Computed values

formula; symmetry; functional; C11 [GPa]; C12 [GPa]; C13 [GPa]; C22 [GPa]; C23 [GPa]; C33 [GPa]
MgAu2(SO4)4; Fdd2; r2SCAN meta-GGA; 142; 22.0; 40.3; 47.3; 25.2; 80.9